Calculated properties

InSbS3 [P21/m] / r²SCAN+rVV10 / mass density 4.59 g/cc / signed distance to the hull of all other phases (positive above) 44 meV atom⁻¹ / energy of cohesion 3.43 eV/atom
Co$_3$Si$_7$ [Im$\bar{3}$m] / r2SCAN / mass density 5.01 g/cc / signed distance to the hull of all other phases (positive above) 125 meV atom⁻¹ / energy of cohesion 4.92 eV/atom
CoTe2 [R-3m] / r²SCAN+rVV10 / mass density 6.99 g/cc / energy of cohesion 3.45 eV/atom / density of states at the Fermi energy 0.521 per eV per atom [experiment: CoTe2 (marcasite, Pnnm): density 8 g/cm³ (from X-ray cell), cohesive energy 3.1 eV per atom (atomization enthalpy at 298 K, emf cell)]
amorphous Ge10Te90 / r²SCAN+rVV10 (remark: a learned potential made the glass) / ρ 5.575 g/cc / Young's modulus of elasticity 18.3 GPa / CN_avg 2.43 / average nearest-neighbor bond length 2.786 Å / energy of formation 0.107 eV/atom